Task: estimate the PBEsol+DMFT result for YFe2GeP (space group I4mm, tetragonal).
Answer: electronic specific heat coefficient 8.620 mJ/(mol K²)

Task: estimate the PBEsol+DMFT result for ZrPtNi4 (space group F-43m, cubic) (under 7.5 GPa).
Answer: electronic specific heat coefficient 21.354 mJ/(mol K²)

Task: estimate the PBEsol+DMFT result for Ti3VRu2Si4 (space group Amm2, orthorhombic) (+1.5% uniaxial deformation along [010]).
Answer: electronic specific heat coefficient 33.70 mJ/(mol K²)

Task: estimate the PBEsol+DMFT result for Ni6SnSe2 (space group I4mm).
Answer: electronic specific heat coefficient 19.575 mJ/(mol K²)

Q: What does PBEsol+DMFT give for CaTiPt2Al (space group I-4m2, tetragonal)?
A: The electronic specific heat coefficient is 11.325 mJ/(mol K²).

Q: What does PBEsol+DMFT give for ZrCoNiSi2 (space group I-4m2, tetragonal) (+1% uniaxial deformation along [001])?
A: The electronic specific heat coefficient is 17.850 mJ/(mol K²).

Task: estimate the PBEsol+DMFT result for BaRh2B2 (space group I4/mmm, tetragonal).
Answer: electronic specific heat coefficient 3.070 mJ/(mol K²)

Task: estimate the PBEsol+DMFT result for a (100)-oriented Ti2NiZn5 surface (space group I4/mmm, tetragonal) (film thickness 5.7 Å).
Answer: electronic specific heat coefficient 29.712 mJ/(mol K²)

Q: What does PBEsol+DMFT give for Ti2ZrVGe2 (space group P-4m2, tetragonal) ((001) in-plane biaxial strain of -1%)?
A: The electronic specific heat coefficient is 18.084 mJ/(mol K²).

Task: estimate the PBEsol+DMFT result for Rh3Cu2Ag2 (space group I4mm, tetragonal).
Answer: electronic specific heat coefficient 21.476 mJ/(mol K²)

Task: estimate the PBEsol+DMFT result for HfV2Al4 (space group I4/mmm, tetragonal).
Answer: electronic specific heat coefficient 8.085 mJ/(mol K²)

Q: What does PBEsol+DMFT give for ScHf2VC4 (space group P2/m, monoclinic) ((010) in-plane biaxial strain of -1.5%)?
A: The electronic specific heat coefficient is 3.912 mJ/(mol K²).